First-principles data

PET-OMat-S (machine-learned potential) run on tetragonal V5RhPt4 [P4/mmm] finished: elastic constant C44 = 149.9 GPa, Poisson's ratio (Hill average) = 0.271, longitudinal speed of sound in a polycrystal = 5.412 km/s, transverse speed of sound in a polycrystal = 3.032 km/s, elastic Debye temperature = 415.4 K
MACE-MPA-0 (machine-learned potential) run on Nb4W3Mo2 [P-3m1] finished: elastic constant C44 = 125.9 GPa, Poisson's ratio (Hill average) = 0.351, longitudinal speed of sound in a polycrystal = 5.710 km/s, transverse speed of sound in a polycrystal = 2.732 km/s, elastic Debye temperature = 356.6 K
PET-OMat-S (machine-learned potential) run on rhombohedral Sr2PCl [R-3m] finished: elastic constant C44 = 13.99 GPa, Poisson's ratio (Hill average) = 0.252, longitudinal speed of sound in a polycrystal = 4.018 km/s, transverse speed of sound in a polycrystal = 2.314 km/s, elastic Debye temperature = 244.6 K
PET-MAD-S 1.6+D3(BJ) (machine-learned potential) run on rhombohedral Ca2PtSe [R-3m] finished: elastic constant C44 = 38.81 GPa, Poisson's ratio (Hill average) = 0.264, longitudinal speed of sound in a polycrystal = 3.834 km/s, transverse speed of sound in a polycrystal = 2.173 km/s, elastic Debye temperature = 246.6 K